| crystal | functional | remark | result |
|---|---|---|---|
| IrO₂(110)/monolayer ZrSe₃ contact | r²SCAN+rVV10 | the sheet didn't stay whole | unrelaxed W_sep 0.968 J/m^2; interfacial spacing 2.00 Å; contact work function 6.034 eV; vacuum level change (sheet-covered minus bare surface) -1.106 eV |
| Sc(0001)/monolayer HfSe₂ contact | r²SCAN+rVV10 | - | unrelaxed W_sep 2.095 J/m^2; interfacial spacing 2.173 Å; contact work function 3.680 eV; vacuum level change (sheet-covered minus bare surface) 1.089 eV |
| NiTe₂/monolayer Bi₂Te₃ contact | r²SCAN+rVV10 | - | unrelaxed W_sep 0.292 J/m^2; interfacial spacing 3.388 Å; contact work function 4.661 eV; vacuum level change (sheet-covered minus bare surface) -0.076 eV |
| Ti(101̄1)/monolayer GeS contact | r²SCAN+rVV10 | the sheet didn't stay whole | unrelaxed W_sep 5.49 J/m^2; contact work function 4.32 eV; vacuum level change (sheet-covered minus bare surface) 0.156 eV |